Computed values

According to r2SCAN meta-GGA, Ta7Hf3C6 (R-3m) has a conventional cell volume (hexagonal axes, 48 atoms) of 653.8 Å³.

According to r²SCAN+rVV10, β-AuSe has a unit cell volume of 187.4 Å³, a number of formula units Z of 4 and a volume per atom of 23.43 Å³.

At the r²SCAN+rVV10 level, Bi2Cu2Se5 (R-3m) shows a cell volume V (hexagonal axes) of 2677 Å³, a number of formula units Z of 12 and a volume per atom of 24.79 Å³.

According to r2SCAN meta-GGA, AuAsO4 (C2/c) has a unit cell volume (24 atoms) of 368.4 Å³.

At the mBEEF level, NiScLiGe (F-43m) shows a cell volume V of 216.9 Å³ and a number of formula units Z of 4.

According to r2SCAN meta-GGA, PtBa3O4 (Pmm2) has a unit cell volume of 148.8 Å³, a number of atoms in the cell of 8 and a volume per atom of 18.60 Å³.

According to PET-OMAD-S (machine-learned potential), LiHTa2O6 (R3) has a cell volume V (hexagonal axes) of 285.7 Å³ and a number of formula units Z of 3.

At the r²SCAN+U level, LaCoO3 (R3m) shows a unit-cell volume (hexagonal axes) of 212.8 Å³ and a number of atoms in the cell of 15.